Calculated properties

[DFT (r2SCAN)] Rb3AuF7 (P4/mbm): unit-cell volume (22 atoms) = 403.0 Å³, volume per atom = 18.32 Å³